First-principles data

Task: estimate the vdW-DF2 result for Ti2PdNi3Al2 (P3m1) (+1% strain applied along the [1-100] axis).
Answer: DOS near EF (about ±0.2 eV) 0.756 states/eV per atom

Task: estimate the r2SCAN+rVV10 result for amorphous Ta0.75La0.25O2.25 (remark: a learned potential made the glass).
Answer: dens. 7.59 g/cm^3

Task: estimate the MACE-MPA-0 (machine-learned potential) result for AgCu2Ga (P4/mmm).
Answer: incompressibility 111 GPa

Task: estimate the r2SCAN meta-GGA result for Ti4ReN2 (I4/mmm).
Answer: net spin moment 0.00 μB/atom

Q: What does r2SCAN meta-GGA give for Ti4Mo2Si5 (Ibam)?
A: The titanium 3d density of states at the Fermi energy per eV per titanium atom is 0.64, the molybdenum 4d density of states at the Fermi energy per eV per molybdenum atom is 0.51 and the silicon 3p density of states at the Fermi energy per eV per silicon atom is 0.056.

Q: What does Boltzmann transport at a constant relaxation time (r2SCAN's bands fitted to HSE06's, with spin-orbit coupling) give for HfTe (P-6m2)?
A: The CRTA Seebeck coefficient α at a p-type carrier density of 10²⁰ cm⁻³ and 600 K is 54 μV K⁻¹, the best-to-worst-axis S²σ ratio at 600 K, at the electron concentration that maximises the best-axis S²σ is 1.1, the Fermi surface complexity factor at 600 K for an electron concentration of 10²⁰ cm⁻³ is 11.2 and the complexity factor Nv*K* at a hole doping level of 10²⁰ cm⁻³ and T = 600 K is 2.7.

Q: What does r2SCAN+U give for Li5Cu(PO4)(P2O7) (P-1)?
A: The convex hull distance ΔE_hull is 35 meV per atom and the mass per unit volume is 2.76 g/cm^3.

Task: estimate the r2SCAN meta-GGA result for Ba2CaCu4O8 (Cmmm) (remark: metallic, and in good metals electrons carry most of the heat).
Answer: B/G ratio 2.59, longitudinal speed of sound 5.33 km s⁻¹, transverse sound velocity 2.69 km s⁻¹, average elastic wave velocity vm 3.02 km s⁻¹, Debye characteristic temperature 378 K and minimum lattice contribution to the thermal conductivity 1.1 W/mK

Q: What does r2SCAN+rVV10 give for amorphous La0.4Al0.38Ge0.22O1.61 (remark: a learned potential made the glass; this method failed its lab check; its conductivities tend to be low)?
A: The AF thermal conductivity at 100 K is 0.369 W/mK, the AF thermal conductivity at 150 K is 0.499 W/mK, the AF thermal conductivity at 200 K is 0.589 W/mK, the AF thermal conductivity at 250 K is 0.652 W/mK, the AF thermal conductivity at 400 K is 0.754 W/mK and the AF thermal conductivity at 500 K is 0.787 W/mK.

Task: estimate the r2SCAN meta-GGA result for Sr4Zn (I4/m).
Answer: average net Bader charge per Sr atom 0.65 e and average net Bader charge per Zn atom -2.58 e

Q: What does r2SCAN + SOC give for ScVPd14 (P4/mmm)?
A: The orbital contribution to the V magnetic moment with spins oriented along the c axis is -0.005 μB.

Task: estimate the r2SCAN meta-GGA result for ZrGa2-type TiAl2 (under 1.5 GPa).
Answer: longest Ti bond length in the first coordination shell 2.976 angstrom and volumetric strain -1.240 %